First-principles data

ordered ZnSe0.25S0.75 (space group R3m) by HSE06 → calculated band gap Eg 2.72 eV
Fe7Sb10O18Br8 (space group P-1) by r²SCAN+U+rVV10 → calculated band gap Eg 2.24 eV
TiPtBa2O6 (space group Fm-3m) by r2SCAN → calculated band gap Eg 1.27 eV
Sr2CaPBi (space group P4/mmm), at 1.5 GPa by HSE06 → calculated band gap Eg 0.38 eV